Calculated properties

r2SCAN meta-GGA run on tetragonal Ta2Co2In (space group No. 127) finished: ΔE_hull = 67 meV atom⁻¹, cohesive energy (E_coh) = 5.65 eV atom⁻¹, total DOS at the Fermi energy = 0.28 per eV per atom, γ_band = 3.35 mJ/(mol K²), theoretical density = 12.89 g/cm^3, E_form (SOC) = -0.103 eV atom⁻¹
r2SCAN meta-GGA run on defect chalcopyrite HgAl2Se4 (space group No. 82) finished: S_vib(50 K) = 42.7 J/(mol K), S_vib(100 K) = 101.5 J/(mol K), S_vib(200 K) = 190.4 J/(mol K), S_vib(298 K) = 252.0 J/(mol K), S_vib(600 K) = 368.2 J/(mol K), S_vib(1000 K) = 456.4 J/(mol K)
PBEsol+DMFT run on B20 CoGe (space group P213), -3.6% biaxial strain in the (001) plane, other dimensions held finished: electronic specific heat coefficient = 1.356 mJ/(mol K²)
PET-OMAD-S (machine-learned potential) run on wurtzite ZnSe finished: absolute entropy at 298.15 K = 72.78 J/(mol K) [measured: ZnSe (F-43m): standard entropy 16.8 cal/(mol K) (298 K)]
r2SCAN, harmonic run on orthorhombic AgZn2BO4 (space group No. 31) finished: ratio of upper to lower edge energy of the lowest-energy phonon gap with the r2SCAN meta-GGA (taken as 1 if gapless) = 1.15, r2SCAN zero-point vibrational energy = 75.2 meV atom⁻¹, r2SCAN phonon entropy Sph(298 K) = 162.4 J/(mol K)
r2SCAN meta-GGA run on hexagonal Ca3NiGa3Ge2 (space group No. 189) finished: ΔE_hull = 77 meV atom⁻¹, cohesive energy (E_coh) = 3.58 eV atom⁻¹, total DOS at the Fermi energy = 0.27 per eV per atom, γ_band = 5.76 mJ/(mol K²), theoretical density = 5.01 g/cm^3
r2SCAN meta-GGA run on cubic NbMn4Pt (space group No. 216) finished: ΔE_hull = 201 meV atom⁻¹, cohesive energy (E_coh) = 4.30 eV atom⁻¹, total DOS at the Fermi energy = 0.84 per eV per atom, γ_band = 11.94 mJ/(mol K²), theoretical density = 10.1 g/cm^3, E_form (SOC) = -0.130 eV atom⁻¹
PBEsol+DMFT run on tetragonal ZrTiLiIn (space group No. 99) finished: electronic specific heat coefficient = 3.800 mJ/(mol K²)
r2SCAN meta-GGA run on SrIrAl9 (space group P63/mmc) finished: ΔE_hull = 1 meV atom⁻¹, cohesive energy (E_coh) = 4.14 eV atom⁻¹, total DOS at the Fermi energy = 0.34 per eV per atom, γ_band = 8.8 mJ/(mol K²), theoretical density = 4.25 g/cm^3, E_form (SOC) = -0.389 eV atom⁻¹
r2SCAN+rVV10 run on tetragonal Tl5Hg2I4Br5 (space group No. 140) finished: S_vib(50 K) = 286 J/(mol K), S_vib(100 K) = 520 J/(mol K), S_vib(200 K) = 782 J/(mol K), S_vib(298 K) = 939 J/(mol K), S_vib(600 K) = 1218 J/(mol K), S_vib(1000 K) = 1421 J/(mol K)
r2SCAN, harmonic run on tetragonal PrPaO4 (space group No. 141) finished: ratio of upper to lower edge energy of the lowest-energy phonon gap with the r2SCAN meta-GGA (taken as 1 if gapless) = 1.02, r2SCAN zero-point vibrational energy = 58.2 meV atom⁻¹, r2SCAN phonon entropy Sph(298 K) = 129.6 J/(mol K)
r2SCAN+U run on monoclinic InWO4 (space group No. 14) finished: isochoric heat capacity CV at T = 50 K = 18.0 J/(mol K), isochoric heat capacity CV at T = 100 K = 48.6 J/(mol K), isochoric heat capacity CV at T = 200 K = 91.8 J/(mol K), isochoric heat capacity CV at T = 298 K = 115.2 J/(mol K), isochoric heat capacity CV at T = 600 K = 138.6 J/(mol K), isochoric heat capacity CV at T = 1000 K = 145.8 J/(mol K)
r2SCAN+rVV10 run on orthorhombic SrCaZnSbAs (space group No. 36) finished: isochoric heat capacity CV at T = 50 K = 48.5 J/(mol K), isochoric heat capacity CV at T = 100 K = 91.0 J/(mol K), isochoric heat capacity CV at T = 200 K = 114.5 J/(mol K), isochoric heat capacity CV at T = 298 K = 120.0 J/(mol K), isochoric heat capacity CV at T = 600 K = 123.5 J/(mol K), isochoric heat capacity CV at T = 1000 K = 124.5 J/(mol K)
r2SCAN, harmonic run on hexagonal YNiIn (space group No. 189) finished: r2SCAN phonon entropy Sph(298 K) = 117.0 J/(mol K), largest vibrational wavenumber at the Brillouin-zone centre (r2SCAN, LO shift omitted) = 197 cm⁻¹, largest-magnitude imaginary frequency in the r2SCAN phonon spectrum (shown as negative, 0 if none) = 0 cm⁻¹, lowest Γ-point optical phonon frequency (r2SCAN, negative if imaginary) = 84 cm⁻¹, average phonon frequency (r2SCAN) = 127 cm⁻¹, r2SCAN zero-point vibrational energy = 23.6 meV atom⁻¹
DFT (PBEsol) run on InGaAlAs3 (space group Cm) finished: lowest zone-center optical phonon frequency (negative if imaginary) = 60.12 cm⁻¹, average linear thermal expansion coefficient at 300 K = 4.598 10⁻⁶/K, heat-capacity-weighted average of the mode Grüneisen parameters at 300 K = 0.576, molar heat capacity at constant pressure and 300 K = 138.66 J/(mol K), absolute entropy at 298.15 K = 202.14 J/(mol K)
r2SCAN meta-GGA run on tetragonal La5Pt2As (space group No. 140) finished: ΔE_hull = 86 meV atom⁻¹, cohesive energy (E_coh) = 5.30 eV atom⁻¹, total DOS at the Fermi energy = 0.70 per eV per atom, γ_band = 13.28 mJ/(mol K²), theoretical density = 8.54 g/cm^3, E_form (SOC) = -1.056 eV atom⁻¹
r2SCAN meta-GGA run on colusite Cu13Ge3MoS16 finished: ΔE_hull = 0.0 meV atom⁻¹, cohesive energy (E_coh) = 3.94 eV atom⁻¹, total DOS at the Fermi energy = 0.30 per eV per atom, γ_band = 23.1 mJ/(mol K²), theoretical density = 4.68 g/cm^3
r2SCAN meta-GGA run on Co-doped NiBi2 (Co on 1/8 Ni sites) finished: relative formation volume ΔVf/V_elements = -13.87 %, energy of formation ΔEf = 0.0478 eV/atom, energy relative to competing phases = 0.0478 eV/atom
r2SCAN meta-GGA run on hexagonal MgRhGa (space group No. 189) finished: ΔE_hull = 78 meV atom⁻¹, cohesive energy (E_coh) = 3.86 eV atom⁻¹, total DOS at the Fermi energy = 0.35 per eV per atom, γ_band = 2.52 mJ/(mol K²), theoretical density = 6.74 g/cm^3
r2SCAN+U run on monoclinic Tl3Mo10O30 (space group No. 12) finished: ΔE_hull = 16 meV atom⁻¹, total DOS at the Fermi energy = 0.013 per eV per atom, γ_band = 1.3 mJ/(mol K²), theoretical density = 5.43 g/cm^3, E_form (SOC) = -1.834 eV atom⁻¹
r2SCAN meta-GGA run on a-B16Fe76Y8 (remark: a learned potential made the glass) finished: vibrational entropy S_vib at 300 K = 3.27 k_B per atom, ZPE = 44.6 meV atom⁻¹
r2SCAN meta-GGA run on amorphous Co50Fe36B14 (remark: a learned potential made the glass) finished: vibrational entropy S_vib at 300 K = 3.18 k_B per atom, ZPE = 44.7 meV atom⁻¹
r2SCAN meta-GGA run on rhombohedral Ti3V3Pd2 (space group No. 155) finished: ΔE_hull = 51 meV atom⁻¹, cohesive energy (E_coh) = 4.80 eV atom⁻¹, total DOS at the Fermi energy = 0.92 per eV per atom, γ_band = 17.44 mJ/(mol K²), theoretical density = 7.02 g/cm^3
r2SCAN meta-GGA run on orthorhombic Zr2V3Ge4 (space group No. 62) finished: ΔE_hull = 0.0 meV atom⁻¹, cohesive energy (E_coh) = 5.22 eV atom⁻¹, total DOS at the Fermi energy = 0.40 per eV per atom, γ_band = 8.55 mJ/(mol K²), theoretical density = 7.25 g/cm^3